Computed values

Q: What does r2SCAN with spin–orbit coupling give for hole carriers in BaCaGeO4 (P2_1/m)?
A: The S (900 K, doping 1e+18 cm⁻³) is 772 uV/K, the S (900 K, doping 1e+19 cm⁻³) is 574 uV/K, the S (900 K, doping 1e+20 cm⁻³) is 375 uV/K and the S (900 K, doping 1e+21 cm⁻³) is 172 uV/K.

Task: estimate the r2SCAN result for CaPtAl (Pnma).
Answer: bulk modulus B_0 90 GPa

Task: estimate the r2SCAN and r2SCAN+rVV10 result for Al2BiP (I-42d).
Answer: optical permittivity ε_opt 10.6, ε_ion 2.11, refr. index 3.26, double refraction 0.001, R (below E_g) 0.281 and electronic dipole polarizability 18.5 Å³ per formula unit

Q: What does r2SCAN+rVV10 with HSE06 band edges give for a N dopant on a S site in InGeS3 (P-31m)?
A: The (+/0) CTL above the VBM is 0.67 eV, the (+/0) CTL below the CBM is 1.24 eV, the (0/−) CTL above the VBM is 0.96 eV and the (0/−) CTL below the CBM is 0.95 eV.